Simulation summary

Zn2GaAsO6 (space group C2/c) by r2SCAN shifted to the HSE06 gap → photon energy hν at the 1 per micron onset of direct absorption 4.01 eV, calculated optical absorption onset relative to E_g 0.09 eV, photon energy hν at the 10 per micron onset of direct absorption 4.89 eV, α_dir(589 nm) 0.00 per μm, η_max of an ideal 0.5 μm thick solar cell (direct transitions only) 0.0 %